monoclinic ZrNbO₄ (#12) | r2SCAN | volume of the unit cell (Z = 4) 321.0 Å³ | volume per atom 13.37 Å³